DFT results

According to HISS+SOC, Hg$_2$Pb$_3$Se$_3$Te$_2$ (Cm) (remark: doubtful: it relaxed to a cell whose proportions differ from the given one's by over 8%) has a volume of the conventional unit cell of 624.8 Å³ and a number of atoms in the cell of 20.
At the r2SCAN+U level, CrMnAgO$_4$ (Imma) shows a volume of the conventional unit cell (Z = 4) of 316.4 Å³ and a volume per atom of 11.30 Å³.
At the DFT (r2SCAN) level, ZrZn3 (Pmmn) shows a volume of the conventional unit cell of 129.7 Å³ and a number of atoms in the cell of 8.
At the DFT (r2SCAN) level, Pd$_3$AgNb$_8$ (C2/m) shows a volume of the conventional unit cell of 406.9 Å³, a number of atoms in the cell of 24 and a volume per atom of 16.96 Å³.
According to hybrid DFT (HSE06), Sn$_2$Os$_3$Nb$_2$ (R3m) has a volume of the conventional unit cell (hexagonal axes, Z = 3) of 369.6 Å³.
At the DFT (r2SCAN) level, CsAs$_3$O$_8$ (C2/c) shows a volume of the conventional unit cell of 707.5 Å³ and a number of atoms in the cell of 48.
At the HSE06+D3(BJ) level, AgZnCl3 (Cmc21) shows a volume of the conventional unit cell of 473.8 Å³ and a number of formula units Z of 4.
According to r2SCAN+D3, tetragonal spinel LiZnNbO4 (P4322) has a volume of the conventional unit cell (28 atoms) of 304.6 Å³.
According to DFT (r2SCAN), RuNiAl2 (Fm-3m) has a volume of the conventional unit cell (16 atoms) of 200.2 Å³ and a volume per atom of 12.51 Å³.
At the PET-MAD-S 1.6 (machine-learned potential) level, Cu$_2$LaBaSb$_2$ (P$\bar{3}$m1) shows a volume of the conventional unit cell of 160.9 Å³ and a number of formula units Z of 1.
According to r2SCAN+rVV10, Ti$_2$ScN$_2$ (P$\bar{3}$m1) has a volume of the conventional unit cell (5 atoms) of 60.05 Å³.
According to r2SCAN+rVV10, Sn$_3$AgCs (I4mm) has a volume of the conventional unit cell of 300.4 Å³ and a number of atoms in the cell of 10.